Simulation summary

At the r²SCAN+rVV10 level, yttrium thiophosphate (space group C2/m) shows a bulk layer spacing d of 6.24 angstrom and a closest atomic contact between neighboring layers of 3.55 angstrom.

According to r²SCAN+rVV10, CsC4O3SF9 (space group P21) has a bulk layer spacing d of 16.42 angstrom and a closest atomic contact between neighboring layers of 2.87 angstrom.